Computed values

Crystal	Symmetry	Functional	Remark	ΔE_mix vs. Fm-3m Tl2SCl6 and Fm-3m Tl2SBr6 [meV/atom]
Tl2SBr5Cl	I4mm, No. 107	optPBE-vdW	doubtful: the cell and its end members may not have kept one structure	2.363